Computed values

Sc$_{2}$LaSi$_{6}$ (P6/mmm, no. 191) was studied in PET-OMat-S (machine-learned potential), where its lowest optical phonon at the zone centre (negative if imaginary) equals -69.30 cm⁻¹.
LaY$_{5}$Sb$_{6}$ (C2/m, no. 12) was studied in r²SCAN, where its density of states within about 0.4 eV of the Fermi level equals 0.122 states/eV per atom.
Within r²SCAN, FeNi$_{3}$ (Pmmn, no. 59) is found to have a reflectance (450 nm) of 68 %, a reflectance (550 nm) of 71 %, a reflectance (633 nm) of 66 % and a reflectance (650 nm) of 65 %.
CsTcHCl$_{6}$ (Cm, no. 8) was studied in r2SCAN+rVV10, where its electron mass (at 21° from [101]) equals 14 m_e and its electron mass (along b) equals 27 m_e.
Y$_{2}$AuS (Cmcm, no. 63) was studied in r²SCAN, where its calculated band gap equals 0.00 eV.
Within a dielectric-dependent hybrid + SOC, La$_{x}$Y$_{1-x}$ScO$_{3}$ (x = 0.5)/SrGeO$_{3}$ (substrate: SrTiO$_{3}$(001)) is found to have a hole barrier from the first layer into the second of 0.040 eV, a calculated first layer's gap of 6.366 eV and a calculated second layer's gap of 2.206 eV.
Pd$_{8}$Bi$_{4}$Se (Pmm2, no. 25) was studied in r²SCAN, where its field gradient Vzz (Se) equals 8.98 ×10²¹ V/m² and its field gradient's asymmetry (Se) equals 0.05.
Sr$_{2}$TiS$_{8}$O$_{28}$ (P2$_{1}$/c, no. 14) was studied in r²SCAN, where its formation energy equals -1.78 eV per atom.
Within r2SCAN+rVV10 with HSE06 band edges, orthorhombic Bi$_{2}$TeO$_{6}$(010) with a cubic Si(100) overlayer is found to have a valence offset (film less substrate) of 1.57 eV and a conduction offset (film less substrate) of -0.28 eV.
Ag$_{2}$Zn$_{2}$Mo$_{3}$O$_{12}$ (P1, no. 1) was studied in r²SCAN, where its distance to the next valence band equals 0.09 eV.
POF (P2$_{1}$, no. 4) was studied in r2SCAN+rVV10 and r2SCAN (remark: signs depend on the cell's orientation), where its piezoelectric strain coefficient (d34) equals -8.0 pC/N and its piezoelectric strain coefficient (d36) equals 25.7 pC/N.
Within r2SCAN with HSE06 band edges, the c-BN(110)–Ni$_{2}$Si interface (remark: this method failed its lab check) is found to have an electron barrier of 2.88 eV and a hole barrier of 2.90 eV.